Calculated properties

Q: What does DFT (LDA) give for ScAlN2 (R-3m)?
A: The unit cell volume (hexagonal axes) is 113.8 Å³ and the number of atoms in the cell is 12.